Simulation summary

MgPtSc2O6 (space group R-3) / r2SCAN meta-GGA / DOS effective mass md* of the conduction band: 15 m_0 / effective density of states in the conduction band at 300 K: 1.5e+21 cm⁻³ / energy offset of the second conduction band from the first: 0.00 eV / effective mass of holes: 2.0 m_0 / valence-band density-of-states effective mass: 4.3 m_0 / effective valence band density of states (300 K): 2.2e+20 cm⁻³
Ba4As2S (space group I-42d) / r²SCAN+rVV10 / DOS effective mass md* of the conduction band: 0.99 m_0 / effective density of states in the conduction band at 300 K: 2.5e+19 cm⁻³ / energy offset of the second conduction band from the first: 0.00 eV / effective mass of holes: 0.98 m_0 / valence-band density-of-states effective mass: 2.7 m_0 / effective valence band density of states (300 K): 1.1e+20 cm⁻³
NiNpMoO6 (space group P-31c) / r²SCAN+U / DOS effective mass md* of the conduction band: 3.8 m_0 / effective density of states in the conduction band at 300 K: 1.8e+20 cm⁻³ / E(next same-spin CB) − E(lowest CB): 0.22 eV / separation between Ec↑ and Ec↓: 0.57 eV / effective mass of holes: 2.2 m_0 / valence-band density-of-states effective mass: 3.3 m_0
potassium cerium neptunium selenide K3Ce2NpSe6 (space group C2/m) / r²SCAN+rVV10 / DOS effective mass md* of the conduction band: 2.9 m_0 / effective density of states in the conduction band at 300 K: 1.2e+20 cm⁻³ / E(next same-spin CB) − E(lowest CB): 0.00 eV / separation between Ec↑ and Ec↓: 0.28 eV / valence-band density-of-states effective mass: 17 m_0 / effective valence band density of states (300 K): 1.8e+21 cm⁻³
RbLu2CuSeS3 (space group Cmcm) / r2SCAN meta-GGA / DOS effective mass md* of the conduction band: 1.0 m_0 / effective density of states in the conduction band at 300 K: 2.7e+19 cm⁻³ / energy offset of the second conduction band from the first: 0.00 eV / effective mass of holes: 0.83 m_0 / valence-band density-of-states effective mass: 1.2 m_0 / effective valence band density of states (300 K): 3.3e+19 cm⁻³
aluminum selenide Al2Se5 (space group I4/m) / r²SCAN+rVV10 / DOS effective mass md* of the conduction band: 2.2 m_0 / effective density of states in the conduction band at 300 K: 8e+19 cm⁻³ / energy offset of the second conduction band from the first: 0.00 eV / effective mass of holes: 1.1 m_0 / valence-band density-of-states effective mass: 5.2 m_0 / effective valence band density of states (300 K): 3e+20 cm⁻³
ZnMnGa4Se8 (space group C2) / r²SCAN+rVV10 / DOS effective mass md* of the conduction band: 0.21 m_0 / effective density of states in the conduction band at 300 K: 2.4e+18 cm⁻³ / E(next same-spin CB) − E(lowest CB): 0.45 eV / effective mass of holes: 2.2 m_0 / valence-band density-of-states effective mass: 4.4 m_0 / effective valence band density of states (300 K): 2.3e+20 cm⁻³
Ag2Pd(NO2)4 (space group P21/c) / r2SCAN meta-GGA / DOS effective mass md* of the conduction band: 6.2 m_0 / effective density of states in the conduction band at 300 K: 3.9e+20 cm⁻³ / energy offset of the second conduction band from the first: 0.00 eV / effective mass of holes: 5.8 m_0 / valence-band density-of-states effective mass: 7.1 m_0 / effective valence band density of states (300 K): 4.7e+20 cm⁻³